First-principles data

crystal; space group; functional; enthalpy of formation [eV per atom]
CrSiAsO; P4/nmm, no. 129; r2SCAN; -0.66
Ga5Au3La2; Ibam, no. 72; r2SCAN; -0.76